First-principles data

Crystal; Symmetry; Method; Average Fr Bader charge [e]; Average H Bader charge [e]; Average Se Bader charge [e]; Average O Bader charge [e]
FrH₃O₆Se₂; P1, no. 1; DFT (r2SCAN); 0.93; 0.65; 2.06; -1.17